orthorhombic Cs2SnAs2 (space group Ibam), temperature: 600 / self-consistent phonons (a learned potential corrected by r2SCAN+rVV10, on DFT's structure as the potential relaxed it when warm) / static frequency of the softest supercell mode at 600 K from SCPH with an r2SCAN-corrected MLIP 5 1/cm / static frequency of the softest cell-doubling mode at 600 K (SCPH, r2SCAN-corrected potential) 8 1/cm / static-limit frequency of the softest q = 0 optical phonon at 600 K from SCPH with a machine-learned force field corrected to r²SCAN 36 1/cm / lattice anharmonicity σ at 600 K calculated by SCPH with an r2SCAN+rVV10-corrected machine-learning force field 0.32 / F_vib(600 K, SCPH, r2SCAN-corrected MLIP) -256.4 meV per atom / SCPH phonon entropy Sph(600 K) from an ML potential with an r²SCAN correction 331.5 J/(mol K)